Computed values

According to PBE, the lithium chromium vanadium chloride LiCrVCl6 [No. 163] has a mass density of 2.98 g/cm³, a decomposition energy (negative if stable) of 80 meV atom⁻¹ and a cohesive energy of 3.46 eV per atom. At the PBEsol level, the molybdenum antimonide MoSb [No. 187] shows a mass density of 9.380 g/cm³, a mean nearest-neighbour (NN) spacing of 2.711 angstrom, a unit-cell parameter a of 3.526 angstrom, a lattice constant c of 3.580 angstrom and an average Sb-site bond length (6 nearest neighbors) of 2.711 angstrom. According to r²SCAN+rVV10, the titanium chloride TiCl [No. 166] has a mass density of 3.69 g/cm³, a decomposition energy (negative if stable) of -56 meV atom⁻¹, a cohesive energy of 4.57 eV per atom and a total density of states (TDOS) at EF of 0.21 per eV per atom. According to r²SCAN, BaLaCuGaO5 [No. 42] has a mass density of 6.64 g/cm³ and a cohesive energy of 5.35 eV per atom.